NbV3Mn4 [Pmmm] / r²SCAN / ε′(633 nm) 6.7 / optical dielectric constant (imaginary part, 633 nm) 19
tetragonal AuCa3Pd2 [P4/mmm, No. 123] / r²SCAN / ε′(633 nm) -10 / optical dielectric constant (imaginary part, 633 nm) 6.6
trigonal NOTi6 [P-31c, No. 163] / r²SCAN / ε′(633 nm) 1.3 / optical dielectric constant (imaginary part, 633 nm) 23
monoclinic Bi2OY2 [C2/m, No. 12] / r2SCAN+rVV10 / ε′(633 nm) 7.7 / optical dielectric constant (imaginary part, 633 nm) 13